DFT results

DFT (r2SCAN) run on MgHg2CdS4 in I-42m finished: single-axis r.m.s. amplitude of vibration of Hg at 0 K = 4.8 pm, single-axis r.m.s. amplitude of vibration of Hg at 300 K = 17.7 pm
DFT (r2SCAN) run on CdCu₂GeTeS₃ in Cm, #8 finished: single-axis r.m.s. amplitude of vibration of Cd at 0 K = 4.6 pm, single-axis r.m.s. amplitude of vibration of Cd at 300 K = 12.6 pm, single-axis r.m.s. amplitude of vibration of Te at 0 K = 3.9 pm, single-axis r.m.s. amplitude of vibration of Te at 300 K = 10.3 pm
DFT (r2SCAN) run on ZrO2 in Pca21 finished: single-axis r.m.s. amplitude of vibration of O at 0 K = 5.3 pm, single-axis r.m.s. amplitude of vibration of O at 300 K = 7.2 pm, single-axis r.m.s. amplitude of vibration of Zr at 0 K = 3.2 pm, single-axis r.m.s. amplitude of vibration of Zr at 300 K = 5.7 pm
DFT (r2SCAN) run on ZnSr₂S₃ in Pnma, #62 finished: single-axis r.m.s. amplitude of vibration of S at 0 K = 5.3 pm, single-axis r.m.s. amplitude of vibration of S at 300 K = 9.5 pm, single-axis r.m.s. amplitude of vibration of Zn at 0 K = 4.6 pm, single-axis r.m.s. amplitude of vibration of Zn at 300 K = 9.9 pm, single-axis r.m.s. amplitude of vibration of Sr at 0 K = 4.4 pm, single-axis r.m.s. amplitude of vibration of Sr at 300 K = 10.0 pm